Task: estimate the DFT-r2SCAN result for the (101) facet of orthorhombic ZnAlCrS4 (Imma, #74) (outermost layer half a plane of Al, subsurface Zn).
Answer: local magnetic moment of the topmost Cr atoms 2.73 μB

Q: What does DFT-r2SCAN give for the (110) facet of cubic FePd7 (Fm-3m, #225) (outermost layer half a plane of Pd, subsurface FePd3)?
A: The local magnetic moment of the topmost Pd atoms is 0.36 μB and the local magnetic moment of the topmost Fe atoms is 3.63 μB.

Task: estimate the DFT-r2SCAN result for the (110) facet of tetragonal AgCu2MnSe4 (I-42m, #121) (outermost layer half a plane of Cu, subsurface Se).
Answer: local magnetic moment of the topmost Mn atoms 3.31 μB

Q: What does DFT-r2SCAN give for the (101) facet of tetragonal YCrO4 (I41/amd, #141) (outermost layer O, subsurface CrO and 2 O)?
A: The local magnetic moment of the topmost Cr atoms is 0.03 μB.

Task: estimate the DFT-r2SCAN result for the (110) surface of Cu2V2O7 (Fdd2) (ending in 3 O (out of CuVO4) over CuVO (out of CuVO4) and V).
Answer: local magnetic moment of the topmost Cu atoms 0.59 μB

Q: What does DFT-r2SCAN give for the (100) facet of cubic UMn2 (Fd-3m, #227) (outermost layer half a plane of Mn, subsurface U)?
A: The local magnetic moment of the topmost Mn atoms is 1.04 μB and the local magnetic moment of the topmost U atoms is 2.19 μB.

Task: estimate the r2SCAN+U result for the (10-3) facet of triclinic CuNi9O10 (P-1, #2) (outermost layer CuNi9O10, subsurface CuNi9O10).
Answer: local magnetic moment of the topmost Ni atoms 1.64 μB and local magnetic moment of the topmost Cu atoms 0.62 μB

Task: estimate the DFT-r2SCAN result for the (001) facet of monoclinic Ba3IrO6 (C2/m, #12) (outermost layer half a plane of Ba, subsurface O).
Answer: local magnetic moment of the topmost Ir atoms 1.10 μB

Q: What does DFT-r2SCAN give for the (010) surface of BaVS3 (Cmc21) (ending in S over Ba)?
A: The local magnetic moment of the topmost V atoms is 0.89 μB.

Task: estimate the r2SCAN+U result for the (110) facet of monoclinic FeSbO2F2 (C2/c, #15) (outermost layer half a plane of F, subsurface half a plane of Fe, F, half a plane of F and SbO).
Answer: local magnetic moment of the topmost Fe atoms 3.75 μB

Q: What does DFT-r2SCAN give for the (100) facet of C15 HfZn2 (outermost layer half a plane of Hf, subsurface 2 Zn)?
A: The local magnetic moment of the topmost Hf atoms is 0.51 μB.

Task: estimate the r2SCAN+U result for the (001) surface of HoFeO3 (Pnma) (ending in 2 O over O) (remark: 4f moments left out).
Answer: local magnetic moment of the topmost Fe atoms 3.79 μB

Q: What does DFT-r2SCAN give for the (001) facet of tetragonal Ba3AlO5 (I4/mcm, #140) (outermost layer half a plane of Ba2O, subsurface 2 O)?
A: The local magnetic moment of the topmost O atoms is 0.07 μB.

Q: What does r2SCAN+U give for the (001) surface of Ga2AlVO6 (C2/c) (ending in O over 2 O)?
A: The local magnetic moment of the topmost V atoms is 1.38 μB.

Task: estimate the DFT-r2SCAN result for the (100) facet of orthorhombic VRhAs (Pnma, #62) (outermost layer V, subsurface Rh).
Answer: local magnetic moment of the topmost V atoms 1.95 μB

Q: What does DFT-r2SCAN give for the (100) facet of tetragonal Hf4TiN5 (I4/m, #87) (outermost layer HfN, subsurface HfN and TiN)?
A: The local magnetic moment of the topmost Ti atoms is 0.31 μB.

Task: estimate the DFT-r2SCAN result for the (100) facet of post-perovskite CaIrO3 (outermost layer CaIrO3, subsurface CaIrO3).
Answer: local magnetic moment of the topmost Ir atoms 0.15 μB

Q: What does DFT-r2SCAN give for the (103) facet of tetragonal UMn2Ge2 (I4/mmm, #139) (outermost layer Mn, subsurface Ge)?
A: The local magnetic moment of the topmost Mn atoms is 3.93 μB and the local magnetic moment of the topmost U atoms is 2.54 μB.

Task: estimate the DFT-r2SCAN result for the (001) facet of double perovskite NaLa2OsO6 (outermost layer half a plane of La, subsurface O).
Answer: local magnetic moment of the topmost Os atoms 1.31 μB

Task: estimate the r2SCAN+U result for the (100) facet of cubic NiHfF6 (Fm-3m, #225) (outermost layer half a plane of F, subsurface NiHfF4).
Answer: local magnetic moment of the topmost Ni atoms 1.74 μB

Task: estimate the r2SCAN+rVV10 result for the (010) facet of triclinic CuSb2F12 (P-1, #2) (outermost layer half a plane of Cu, subsurface 6 F).
Answer: local magnetic moment of the topmost Cu atoms 0.78 μB

Q: What does DFT-r2SCAN give for the (100) facet of triclinic AgPdF6 (P-1, #2) (outermost layer F, subsurface 2 F)?
A: The local magnetic moment of the topmost Ag atoms is 0.53 μB.

Task: estimate the r2SCAN+U result for the (101) surface of SrMnO(BO3) (Pnma) (ending in O (out of SrO3) over B, SrO2 (out of SrO3) and Sr).
Answer: local magnetic moment of the topmost Mn atoms 3.27 μB

Q: What does r2SCAN+U give for the (010) facet of monoclinic Ba2MnSi2O7 (C2/c, #15) (outermost layer 2 Ba, subsurface 2 O)?
A: The local magnetic moment of the topmost Mn atoms is 4.05 μB.